Computed values

perovskite LiNiH₃ / DFT (r2SCAN) / Bader charge on H: -0.38 e